{"formula": "SnSi11", "sg": "P-4m2", "xc": "GGA-PBEsol", "remark": "without LO-TO splitting", "highest phonon wavenumber at q = 0 (without LO–TO splitting) [1/cm]": 494}